We ran GFN1-xTB (tight binding) on ordered In0.125Ga0.625Al0.25N [P-42m, #111] and found that its cell volume V is 211.4 Å³, its number of atoms in the cell is 16 and its volume per atom is 13.21 Å³.
We ran GGA-PBEsol on Na2CoGeO4 [P-3m1, #164] and found that its cell volume V is 99.20 Å³ and its number of formula units Z is 1.
We ran MACE-MPA-0 (machine-learned potential) on DyNbS4 [I-4m2] and found that its cell volume V is 311.7 Å³, its number of formula units Z is 2 and its volume per atom is 25.98 Å³.
When ZrRuSi2 [Pmn21, #31] is calculated with PET-OMat-S (machine-learned potential), the cell volume V is 122.6 Å³ and the number of atoms in the cell is 8.
When NbCoCu4 [F-43m, #216] is calculated with HSE, the cell volume V is 297.6 Å³, the number of formula units Z is 4 and the volume per atom is 12.40 Å³.
We ran r²SCAN on zinc-blende CdS [F-43m, #216] and found that its cell volume V is 204.1 Å³ and its number of formula units Z is 4.
When Sc4Zr2Pd5Pt [C2/m, #12] is calculated with GGA-PBEsol, the cell volume V is 439.7 Å³ and the number of formula units Z is 2.
When ScNb3Sn2C2 [P3m1, #156] is calculated with r²SCAN, the cell volume V is 130.1 Å³ and the number of formula units Z is 1.
We ran r²SCAN on Bi2Te2O7 [C2/m, #12] and found that its cell volume V is 370.5 Å³ and its number of atoms in the cell is 22.
When Ca2Ga3 [Immm, #71] is calculated with MACE-MPA-0 (machine-learned potential), the cell volume V is 233.9 Å³, the number of atoms in the cell is 10 and the volume per atom is 23.39 Å³.
When Cu2BrCl [Cm] is calculated with LDA, the cell volume V is 470.0 Å³ and the number of formula units Z is 6.
When PuSi3 [Pm-3m, #221] is calculated with r²SCAN (remark: not the ground state), the cell volume V (4 atoms) is 65.40 Å³.
When Ag2Ga3Sn3 [C222, #21] is calculated with r²SCAN, the cell volume V (16 atoms) is 341.5 Å³ and the volume per atom is 21.34 Å³.
When ordered Cd0.5Zn1.5SnO3 [P4mm, #99] is calculated with rev-vdW-DF2, the cell volume V (12 atoms) is 185.2 Å³.
When La4TaAs2Te [P2/m] is calculated with GGA-PBEsol, the cell volume V is 234.9 Å³ and the number of atoms in the cell is 8.
We ran HSE06+D3 on Mg2AsCl [I-42d] and found that its cell volume V is 400.0 Å³ and its number of atoms in the cell is 16.
When iridarsenite (IrAs2) is calculated with vdW-DF2, the cell volume V is 240.1 Å³, the number of formula units Z is 4 and the volume per atom is 20.01 Å³.
When ReB3 [R-3m, #166] is calculated with HISS+SOC, the cell volume V (hexagonal axes, 24 atoms) is 213.2 Å³.
When Sc4AsTe4 [I4/m, #87] is calculated with HISS, the cell volume V (18 atoms) is 479.4 Å³.
We ran OFR2 on AgAl3 [Pmmn, #59] and found that its cell volume V is 128.1 Å³ and its number of atoms in the cell is 8.
When Ca2MgPAs [Cmc21, #36] is calculated with LDA, the cell volume V (20 atoms) is 462.1 Å³.
We ran r²SCAN on Ca2Pd2Sn [C2/c, #15] and found that its cell volume V (Z = 4) is 456.6 Å³.
When chalcopyrite CuInSe2 [I-42d, #122] is calculated with r²SCAN, the cell volume V is 393.1 Å³, the number of atoms in the cell is 16 and the volume per atom is 24.57 Å³.
We ran GGA-PBEsol on Hf6CuZn5 [Immm, #71] and found that its cell volume V (Z = 2) is 411.3 Å³.
When VSiC2 [P63mc, #186] is calculated with PET-MAD-S 1.6 (machine-learned potential), the cell volume V (Z = 2) is 87.51 Å³.
We ran GGA-PBEsol on ordered Sr0.5Ca0.5TiN2 [P4mm, #99] and found that its cell volume V is 109.7 Å³, its number of atoms in the cell is 8 and its volume per atom is 13.71 Å³.
We ran SevenNet-0 (machine-learned potential) on CaSnMoO6 [P312] and found that its cell volume V is 124.2 Å³ and its number of atoms in the cell is 9.
When Ag4Zn2TiGeS8 [C2] is calculated with SevenNet-0 (machine-learned potential), the cell volume V is 710.9 Å³ and the number of formula units Z is 2.
We ran r2SCAN+U on Ba2Co2O5 [P4/mmm] and found that its cell volume V is 126.4 Å³ and its number of formula units Z is 1.
We ran PBE+D3(BJ) on Sn2S3Se [P3m1] and found that its cell volume V (6 atoms) is 139.7 Å³.
When antifluorite Li2O is calculated with GGA-PBEsol, the cell volume V is 96.42 Å³ and the number of atoms in the cell is 12.
We ran r²SCAN on Ti3C2 [C2/m, #12] and found that its cell volume V (Z = 4) is 241.4 Å³ and its volume per atom is 12.07 Å³.